Calculated properties

| Compound | Symmetry | Functional | Remark | Result |
|---|---|---|---|---|
| Nb6Fe7 | R-3m | DFT-PBEsol | other calculations of this phase find no net moment | net moment per formula unit 7.13 μB |
| InSb2SeS3Cl | P2/m | r2SCAN+rVV10 | - | total spin moment 0.00 μB/formula unit |
| NdAlSi | I41md | DFT-PBE | 4f moments left out | total magnetic moment per formula unit 0.00 μB |
| Th2PdSi3 | Fmmm | DFT-r2SCAN | - | net moment 0.00 μB/formula unit |
| RuNi3Ag3Al | R3m | DFT-PBEsol | another spin order may be lower | net moment per formula unit 1.72 μB |
| CoS6F2 | P-1 | r2SCAN+rVV10 | - | net magnetic moment 0.00 μB/formula unit |
| Ru2ZrSn | Fm-3m | DFT-r2SCAN | - | magnetic moment per formula unit 0.00 μB |
| Y3MnO6 | Cmc21 | PBE+U | other calculations of this phase find no net moment | total magnetic moment 4.0 μB per formula unit |